Task: estimate the DFT-PBEsol result for NiCu2Zn in P4/mmm.
Answer: unit-cell volume 45.75 Å³, number of formula units Z 1 and volume per atom 11.44 Å³

Task: estimate the DFT-r2SCAN result for Sn2GeSeTe2 in P3m1, no. 156.
Answer: unit cell volume 178.3 Å³ and number of formula units Z 1